crystal; space group; case; method; result
NiMg₂F₆; P4₂/mnm, #136; at 600 K; r2SCAN+U; "lattice thermal conductivity 6.7 W/(m·K); lattice thermal conductivity without isotope scattering 6.7 W/(m·K); κL at 100 nm grain size 5.7 W/(m·K); phonon thermal diffusivity 1.9 mm²/s; volumetric heat capacity at constant volume 3.58 MJ/(m³ K); heat-capacity-weighted phonon–phonon linewidth in per cent of frequency 3.2"
InPdAgO₄; Imma, #74; at 600 K; r²SCAN; "κph ∥ a 2.8 W/(m·K); κph ∥ b 2.0 W/(m·K); lattice thermal conductivity along [001] 1.5 W/(m·K)"
La₂GeI₂; P3̄m1, #164; at 300 K; r2SCAN+rVV10; "lattice thermal conductivity 3.4 W/(m·K); lattice thermal conductivity without isotope scattering 3.4 W/(m·K); κL at 100 nm grain size 2.3 W/(m·K); phonon thermal diffusivity 3.1 mm²/s; volumetric heat capacity at constant volume 1.08 MJ/(m³ K); heat-capacity-weighted phonon–phonon linewidth in per cent of frequency 1.2"
Fe3B7O14; Cc; at 600 K; r2SCAN+U; "κph ∥ a 5.9 W/(m·K); κph ∥ b 5.9 W/(m·K); lattice thermal conductivity along [001] 5.8 W/(m·K)"